[PBEsol+DMFT] NiIrPt in #74, P = 4.5 GPa: electronic heat capacity coefficient γ = 13.089 mJ/(mol K²)
[r2SCAN meta-GGA] LuCu2Si2 in I4/mmm: isochoric heat capacity (50 K) = 30.0 J/(mol K), isochoric heat capacity (100 K) = 66.0 J/(mol K), isochoric heat capacity (200 K) = 100.0 J/(mol K), isochoric heat capacity (298 K) = 112.0 J/(mol K), isochoric heat capacity (600 K) = 121.0 J/(mol K), isochoric heat capacity (1000 K) = 123.5 J/(mol K)
[r2SCAN meta-GGA] Mg2Pt4ZnSi3 in P-4m2: energy above hull = 100 meV/atom, cohesive energy = 4.84 eV/atom, states at Fermi level = 0.33 per eV per atom, unenhanced Sommerfeld coefficient = 7.7 mJ/(mol K²), density = 9.91 g/cm³, formation energy with spin-orbit coupling = -0.661 eV/atom
[r2SCAN meta-GGA] NdNi₂B₂C in #139: energy above hull = 0.0 meV/atom, states at Fermi level = 0.36 per eV per atom, unenhanced Sommerfeld coefficient = 5.04 mJ/(mol K²), density = 7.25 g/cm³